First-principles data

We ran r²SCAN on GdYb3V4O16 in C222 and found that its Gd local moment is 6.87 μB.
We ran r2SCAN+rVV10 on C22H32N2NiO10 in P1, No. 1 and found that its Ni local moment is 1.63 μB.
We ran r2SCAN+rVV10 on C10H6Br2Cl2CuF2N2 in P21/c and found that its Cu local moment is 0.58 μB, its N local moment is 0.05 μB and its Cl local moment is 0.09 μB.
When Eu2MgTcO6 in C2/m is calculated with r²SCAN, the Eu local moment is 6.28 μB and the Tc local moment is 1.25 μB.
We ran r2SCAN+U on Cu1 Fe1 O6 Y2 in P21/c, No. 14 and found that its Cu local moment is -0.91 μB and its Fe local moment is 3.80 μB.
When Cr1 Ir5 P1 in P4/mmm, No. 123 is calculated with r²SCAN, the Cr local moment is 2.04 μB.
We ran r²SCAN on Cu1 Rh2 in C2/m, No. 12 and found that its Cu local moment is 0.09 μB.
When Li5AmO6 in C2/m is calculated with r²SCAN, the Am local moment is 2.28 μB.